DFT results

the Ti-Co-Pd compound Ti2CoPd5 [I4/mmm] (double counting: fixed, bands: pbesol, kelvin: 600) was studied in PBEsol+DMFT at 600 K with a fixed double counting, where its relative DMFT spectral weight of the magnetic ions at the poorer gap edge (taken as 0 for no gap or a gap set by a wide band) equals 0.00 %. Y2MgVO6 [R-3] was studied in HSE06 hybrid DFT, where its calculated E_g equals 2.78 eV. Within r2SCAN meta-GGA, the barium gold copper arsenide Ba3Au2Cu2As4 [P-3m1] (remark: without LO-TO splitting) is found to have an ω_max(Γ) of 213 1/cm. Within r2SCAN meta-GGA, the hafnium zirconium titanium nitride Hf2Zr3TiN6 [C2/m] is found to have a second-order elastic constant C44 of 194 GPa, a second-order elastic constant C55 of 190 GPa, a second-order elastic constant C66 of 159 GPa, a second-order elastic constant C15 of -43.4 GPa, a second-order elastic constant C25 of 37.2 GPa and a second-order elastic constant C35 of -0.3 GPa. the molybdenum zinc aluminum carbide Mo4ZnAlC2 [P-6m2] was studied in PET-MAD-S 1.6 (machine-learned potential), where its lowest optical phonon frequency at Γ (imaginary shown as negative) equals 71.28 1/cm. Within r2SCAN+rVV10, Co(0001) on Ga-ended Ti2GaC(0001) (211 MAX structure) is found to have a metal–substrate distance of 2.03 Å. Within full matrix elements in PBEsol, on HSE06's bands, the magnesium cadmium telluride Mg2CdTe3 [Cc] is found to have a hole mobility μ_h (full matrix elements) of 43 cm2/V·s. Within r2SCAN+U, the lithium lead plutonium chloride Li2PbPuCl8 [P-1] is found to have a calculated E_g (direct) of 1.08 eV and a calculated band gap with SOC of 1.20 eV. Within r2SCAN meta-GGA, the iron germanide FeGe2 [C2/m] is found to have a V_zz at the Fe nucleus of 2.22 ×10²¹ V/m² and an EFG asymmetry parameter η at the Fe site of 0.40. Within DFT-LDA, CuGeAsTe [R3m] is found to have a C13 of 45.69 GPa, a C33 of 114.0 GPa, a C44 of 26.43 GPa, a Poisson's ratio (Hill) of 0.368, a v_L (polycrystal) of 3.969 km/s and a v_t (polycrystal) of 1.814 km/s. Within SevenNet-0 (machine-learned potential), the Pt-Ni compound Pt2Ni3 [I4/mmm] is found to have a C44 of 106.8 GPa, a Poisson's ratio (Hill) of 0.375, a v_L (polycrystal) of 4.640 km/s, a v_t (polycrystal) of 2.073 km/s and a Debye temperature from elastic constants of 298.5 K. Within r2SCAN and r2SCAN+rVV10, the cesium thorium chloride Cs2ThCl6 [P-3m1] is found to have an optical dielectric constant of 2.83, an ε_ionic of 3.86, an optical index n of 1.68, an optical anisotropy Δn of 0.023, a reflectivity below the band gap of 0.065 and a clamped-ion polarisability of 26.6 Å³ per formula unit.